Computed values

orthorhombic CoAu3Ni3 in Imm2, no. 44 was studied in r²SCAN (remark: another spin order may be lower), where its total magnetic moment equals 3.68 μB per formula unit.

Within r²SCAN+rVV10, monoclinic VTcI6 in Cc, no. 9 is found to have a total spin moment of 0.00 μB/formula unit.